First-principles data

Y2Mn3RuSi4 [C222] was studied in r²SCAN+rVV10, where its volume of the unit cell (Z = 2) equals 319.3 Å³ and its volume per atom equals 15.97 Å³.
Within r²SCAN+rVV10, Nd3ZnO [Cmcm] is found to have a volume of the unit cell (Z = 4) of 462.0 Å³ and a volume per atom of 23.10 Å³.
Zn3STe2 [Cc] was studied in Stillinger-Weber (force field), where its volume of the unit cell equals 610.1 Å³, its number of formula units Z equals 4 and its volume per atom equals 25.42 Å³.
RbAg2Hg2F7 [Immm] was studied in r2SCAN, where its volume of the unit cell (Z = 2) equals 417.8 Å³ and its volume per atom equals 17.41 Å³.